Calculated properties

When a largely disordered Ag3Ru gate on amorphous Al2O3, with 7 O/nm² at the interface is calculated with r²SCAN (remark: a learned potential made the glass; this method failed its lab check), the effective work function is 6.162 eV.